1. cubic HfMnIr2 (space group Fm-3m, no. 225): r²SCAN (remark: doubtful) density of states within about 0.4 eV of the Fermi level 0.254 states/eV per atom